Compound; Symmetry; Case; Method; Remark; Substitution energy [eV]
La5SiTe4; I4/m; Y substituting for La (next to 2 Si and 4 Te), 1 in 20; DFT (r2SCAN); -; 0.5
Al2In6P5As3; #1; N incorporated on the P sublattice (N_P) (site 3 of 5), substituted fraction x = 1/10; DFT (r2SCAN); -; 1.3
ZrP; #160; Sb incorporated on the P sublattice (Sb_P) (site 2 of 2), substituted fraction x = 1/14; AM05; doubtful: it includes the strain energy of another functional's geometry; 2.8
Ta2Ru3Co3; P-4m2; Pt substituting for Co (next to 4 Co, 4 Ru and 4 Ta), 1 in 12; SevenNet-0 (machine-learned potential); -; -1.1
rutile-type CaCl2; -; In incorporated on the Ca sublattice (In_Ca), substituted fraction x = 1/8; vdW-DF; -; 5.2
TiZrSe4; #10; Al incorporated on the Zr sublattice (Al_Zr), substituted fraction x = 1/4; HSE06+D3(BJ); doubtful: it includes the strain energy of another functional's geometry; 2.8
AgTi2; #139; Ir incorporated on the Ti sublattice (Ir_Ti), substituted fraction x = 1/18; DFT (LDA); doubtful: it includes the strain energy of another functional's geometry; -0.7
thortveitite-type Sc2Si2O7; -; Nb incorporated on the Si sublattice (Nb_Si), substituted fraction x = 1/8; optB88-vdW; doubtful: it includes the strain energy of another functional's geometry; 2.3
SnRh3Sr2; #166; Bi incorporated on the Sn sublattice (Bi_Sn), substituted fraction x = 1/4; hybrid DFT (HSE06); -; 0.3
GaPt8; #139; Ir incorporated on the Pt sublattice (Ir_Pt) (next to 2 Ga and 10 Pt), substituted fraction x = 1/24; DFT (r2SCAN); doubtful; 0.5